Computed values

r²SCAN run on AgZrF6 in P-1 finished: EFG tensor eigenvalue Vzz for Ag = -25.5 ×10²¹ V/m², EFG asymmetry (Ag) = 0.08, EFG tensor eigenvalue Vzz for Zr = -10.0 ×10²¹ V/m², EFG asymmetry (Zr) = 0.10, magnitude of the Zr quadrupole coupling constant = 42.7 MHz, position of the highest-frequency peak in the zirconium NQR spectrum = 12.8 MHz
r²SCAN run on V5Ga2C3 in R-3m finished: absorption cross section per unit volume of a small sphere in water from 400 to 700 nm = 11 μm²/μm³, absorption cross section per unit volume of a small sphere in water from 700 to 1350 nm = 5.2 μm²/μm³
HSE06 run on perovskite calcium zirconium sulfide, Li_Ca finished: (+/-) transition level above the valence band = 0.60 eV, (+/-) transition level below the conduction band = 1.43 eV
r²SCAN run on Na2HgThS4 in P2/m finished: volume per atom = 24 Å³ per atom
r²SCAN+rVV10 with HSE06 band edges run on AgMgGaSe3 in Cm, V_Mg, defect formation energy minimized over growth conditions (remark: further charges may be stable) finished: formation energy for EF in the middle of the band gap = 0.71 eV
r²SCAN+rVV10 run on C2H8AuClN4S2 in C2/c finished: convex hull distance ΔE_hull = 54 meV/atom, atomization energy per atom = 3.91 eV/atom, calculated density = 2.96 g/cm³, formation energy with SOC = -0.316 eV/atom
r²SCAN run on Y2TiRuSi2 in P-4m2 finished: volume per atom = 19 Å³ per atom
r²SCAN with HSE06 band edges run on M-type lutetium orthotantalate in C2/c, W_Ta finished: number of unpaired electrons per defect of charge +1 = 0.00, number of unpaired electrons per defect of charge 0 = 1, number of unpaired electrons per defect of charge -1 = 2
r²SCAN+U shifted to the HSE06 gap run on Al4VO7 in Cmcm finished: refractive index at 589 nm for light polarized along a = 1.70, RI at 589 nm (along b) = 1.69, refractive index along the c axis at 589 nm = 1.70
r²SCAN run on Mo2MnB4 in Immm, (001) slab finished: specific surface energy = 2.4 J/m2
r²SCAN run on Cd2Hg4Te3SSe2 in P1 finished: enthalpy of formation = -0.4 eV/atom
HSE06+SOC run on MgRuSn4 in I4/mcm, mobile electrons finished: thermopower S with 1e+18 carriers/cm³ at room temperature = 6 μV K⁻¹, thermopower S with 1e+19 carriers/cm³ at room temperature = 6 μV K⁻¹, thermopower S with 1e+20 carriers/cm³ at room temperature = 3 μV K⁻¹, thermopower S with 1e+21 carriers/cm³ at room temperature = -20 μV K⁻¹
r²SCAN run on Zr2IrAl3 in P63/mmc finished: magnitude of the Al quadrupole coupling constant = 5.28 MHz, position of the highest-frequency peak in the aluminum NQR spectrum = 1.57 MHz
r²SCAN run on CaSbO2Br in P21/m finished: closest Sb–O contact distance = 1.97 angstrom, closest Ca–O contact distance = 2.32 angstrom, closest Ca–Br contact distance = 2.97 angstrom
r²SCAN with HSE06 band edges run on KSc2F7 in Cmmm, Mg_Sc, defect formation energy minimized over growth conditions (remark: further charges may be stable) finished: formation energy at the VBM for charge state -1 = 3.44 eV
r²SCAN run on MgPd9Sn2 in P4/mmm finished: ħω_p = 3.63 eV, rms band velocity at the Fermi level = 3.54 ×10⁵ m/s, bulk resistivity × electron mean free path = 15.3 ×10⁻¹⁶ Ω m², minimum plasma frequency = 3.39 eV, ħω_p (max) = 3.74 eV, resistivity–mean free path product along the best axis = 15.3 ×10⁻¹⁶ Ω m²